Computed values

## TlLaCd2Se4 in P-3m1
DFT-r2SCAN results
cell volume (Z = 1): 246.2 Å³

## beta-NaFeO2-type ZnGeN2
DFT-PBEsol results
cell volume V (Z = 4): 181.2 Å³
volume per atom: 11.33 Å³

## NiSn in P213
DFT-PBEsol results
volume of the unit cell (Z = 4): 126.8 Å³

## TaNb2VN4 in R3m
PET-MAD-S 1.6 (machine-learned potential) results
volume of the unit cell (hexagonal axes, Z = 3): 248.3 Å³

## GaSn in P-6m2
rMS-RPBEl results
conventional cell volume: 45.94 Å³
number of formula units Z: 1

## LiPSe2 in Cc
PET-OMat-S (machine-learned potential) results
conventional cell volume (16 atoms): 351.4 Å³

## Ga2PBr in P-6m2
DFT (LDA) results
unit cell volume (Z = 2): 221.1 Å³

## SbS in P63/mmc
PET-OMat-S (machine-learned potential) results
unit cell volume: 91.67 Å³
number of atoms in the cell: 4